DFT results

Ca3La2Pd2 [#12]
functional: r2SCAN
volume of the unit cell (14 atoms): 439.9 Å³

Nb2TiVS5O3 [#8]
functional: r2SCAN
volume of the unit cell: 412.0 Å³
number of formula units Z: 2

HfZrMoRh [#99]
functional: r2SCAN
volume of the unit cell: 71.40 Å³
number of formula units Z: 1

Fe8Cd [#139]
functional: PET-OMat-S (machine-learned potential)
volume of the unit cell (Z = 2): 225.5 Å³

Mg3In [I4/mmm]
functional: PBEsol
volume of the unit cell: 177.8 Å³
number of atoms in the cell: 8

Au2Pb2BiSb [#115]
functional: r2SCAN
volume of the unit cell (6 atoms): 168.2 Å³

ZrTiCu2 [P3m1]
functional: r2SCAN
volume of the unit cell: 187.6 Å³
number of formula units Z: 3

CdInGaS4 [P222]
functional: r2SCAN
volume of the unit cell (7 atoms): 170.6 Å³
volume per atom: 24.38 Å³

SiGe [P63/mmc]
functional: PBE
volume of the unit cell (4 atoms): 73.49 Å³
volume per atom: 18.37 Å³

YIn2Ga9N12 [#1]
functional: PBE
volume of the unit cell: 310.6 Å³
number of formula units Z: 1

RbKP2F8 [#5]
functional: r2SCAN
volume of the unit cell (24 atoms): 412.3 Å³

In4AlAs5 [#160]
functional: r2SCAN
volume of the unit cell (hexagonal axes): 819.3 Å³
number of formula units Z: 3